r²SCAN + spin-orbit coupling gives orthorhombic MnCu5Zn6 in Immm an upper limit of the energy product of 17 kJ/m³ and a spin magnetisation of 0.29 T.
r²SCAN + spin-orbit coupling predicts that tetragonal NbFeNi2 in P4/mmm has an upper limit of the energy product of 9 kJ/m³ and a spin magnetisation of 0.22 T.